Calculated properties

r²SCAN predicts that ordered ZrSb0.5As0.5 in P6_3/mmc has an unscreened plasma frequency of 2.50 eV, an RMS Fermi velocity of 4.36 ×10⁵ m/s, a ρλ of 37.4 ×10⁻¹⁶ Ω m², a minimum plasma frequency of 2.22 eV, a ħω_p (max) of 2.62 eV and a ρλ product along the best axis of 34.0 ×10⁻¹⁶ Ω m².

r²SCAN predicts that ZrRhAs in Pnma has a solar absorptivity of the opaque material of 46 %, a light transmittance τv of a 10 nm layer of 20 %, a spectral width of the hyperbolic regime of 0.00 eV and an avg. Im ε_inter for λ from 800 to 2500 nm of 28.

GGA-PBEsol predicts that V3Mo5 in P4/mmm (at 8 GPa) has a lowest zone-center optical phonon frequency (negative if imaginary) of 73.54 cm-1.

r2SCAN+rVV10 predicts that CaMgAsI in R-3m has a mean atomic volume of 29 Å3/atom.

r2SCAN+U predicts that Na4Ni3MnO8 in C2/m has a m*_DOS (electrons) of 2.9 mₑ, a conduction-band effective DOS at 300 K of 1.2e+20 cm^-3, an energy distance to the next-lowest conduction band with the same spin orientation of 0.29 eV, an E_CBM(opposite spin) − E_CBM of 1.55 eV, a hole effective mass mh* of 2.3 mₑ and a hole density-of-states effective mass of 3.1 mₑ.

r²SCAN predicts that WZn6 in Fm-3m has a formation enthalpy of 0.0 eV atom⁻¹.

r2SCAN+rVV10 predicts that NaLiHgBr4 in Imma has an electric field gradient Vzz at Na of -0.186 ×10²¹ V/m², a Na quadrupolar coupling magnitude of 0.468 MHz, a max. NQR freq. (Na) of 0.234 MHz and a ηQ(Li) of 0.94.

r2SCAN+rVV10 gives P4/mmm TiAl(001) on P63/mmc MoS2(0001), fit 2 a closest atomic contact across the interface of 2.31 Å and an interface dipole of -0.400 eV.

r²SCAN predicts that Zr3Si in P4_2/n (T = 300 K) (remark: metallic, and in good metals electrons carry most of the heat; the lattice part leaves out scattering by electrons, so may be too high) has a κL along a in a single 100 nm grain of 3.0 W/(m K), a lattice thermal conductivity along the b axis within a single 100 nm grain of 3.0 W/(m K) and a κL along c in a single 100 nm grain of 4.2 W/(m K).

r²SCAN gives the (210) surface of rubidium difluorophosphate (RbPO2F2) in Pnma a surface energy per unit area of 0.1 J m⁻².

r²SCAN predicts that LaCuAl6 in P4/mmm has a mean atomic volume of 19 Å3/atom.

r²SCAN predicts that TiNi2Cu in Pmmn has a density of 8.07 g/cc, a decomposition energy ΔEd (compound minus competing phases) of 23 meV per atom, an atomization energy per atom of 4.78 eV atom⁻¹ and a D(EF) of 0.51 per eV per atom.